DFT results

Within r2SCAN meta-GGA, ThRh in Cmcm is found to have an interband ε2 (0.5 eV) of 32, an interband ε2 (0.75 eV) of 19, an interband ε2 (1 eV) of 21, an interband ε2 (1.25 eV) of 24, an interband ε2 (1.5 eV) of 23 and an interband ε2 (2 eV) of 24.